Calculations on WSe2(0001) (P63/mmc) on TeO2(101) (P41212) with r²SCAN+rVV10 yield a work of separation of 0.269 J m⁻², a shortest nearest-neighbour distance across the interface of 3.27 Å and an interfacial dipole of -0.0563 eV.

Calculations on Ir(100) (Fm-3m) on CaZnF4(001) (I41/a) with r²SCAN+rVV10 (remark: this method failed a lab check: work of separation) yield a work of separation of 0.701 J m⁻².

Calculations on YbPd(111) (Pm-3m) on CdSe(10-10) (P63mc) with r²SCAN+rVV10 (remark: this method failed a lab check: work of separation) yield a work of separation of 1.60 J m⁻².

With r²SCAN+rVV10, we obtain for Pm-3m NdZn(111) on P63/mmc Co(0001) a work of separation of 3.15 J m⁻², a shortest nearest-neighbour distance across the interface of 2.48 Å and a Φ(NdZn) − Φ(Co) of -1.08 eV.

Calculations on PdS(110) (P42/m) on RuSi(110) (P213) with r²SCAN+rVV10 yield a work of separation of 2.12 J m⁻², a shortest nearest-neighbour distance across the interface of 2.19 Å and an interfacial dipole of 0.52 eV.

With r²SCAN+rVV10, we obtain for WC(10-10) (P-6m2) on AuSn4(010) (Ccce) a work of separation of 1.95 J m⁻², a shortest nearest-neighbour distance across the interface of 2.24 Å and a Φ(WC) − Φ(AuSn4) of 1.03 eV.

Calculations on Cs2PtCl6(100) (Fm-3m) on Ca4Sb2O(001) (I4/mmm) with r²SCAN+rVV10 yield a work of separation of 0.177 J m⁻², a shortest nearest-neighbour distance across the interface of 3.03 Å and an interfacial dipole of -0.475 eV.

With r²SCAN+rVV10, we obtain for CdTe(110) (F-43m) on CuGaS2(110) (I-42d) a work of separation of 0.280 J m⁻², a shortest nearest-neighbour distance across the interface of 2.60 Å and an interfacial dipole of -0.395 eV.

Calculations on Cr(110) on Si2N2O(110) (sinoite structure) with r²SCAN+rVV10 (remark: this method failed its lab check) yield a work of separation of 2.44 J m⁻², a min(W_sep, 2γ_metal) of 2.44 J m⁻² and an equilibrium contact angle of 103 °.

With r²SCAN+rVV10, we obtain for HfN(100) (Fm-3m) on Mo2C(111) (Pbcn) a work of separation of 3.51 J m⁻², a shortest nearest-neighbour distance across the interface of 2.12 Å and a Φ(HfN) − Φ(Mo2C) of -1.93 eV.

With r²SCAN+rVV10, we obtain for Pmmn Cu3Ge(001) on C2/c MgGeO3(110) (remark: this method failed a lab check: work of separation) a work of separation of 0.84 J m⁻².

With r²SCAN+rVV10, we obtain for Bi2SiO5(110) (Cmc21) on ZnGeP2(110) (I-42d), fit 3 a work of separation of 1.15 J m⁻², a shortest nearest-neighbour distance across the interface of 1.86 Å and an interfacial dipole of -1.81 eV.